DFT results

When HfRhPdGa (I-4m2) is calculated with DFT-r2SCAN, the abs(C_Q) for Ga is 5.25 MHz and the highest Ga NQR frequency is 2.62 MHz.

When C16H15NO4S (P-1) is calculated with r2SCAN+rVV10, the abs(C_Q) for S is 31.5 MHz and the highest S NQR frequency is 16.0 MHz.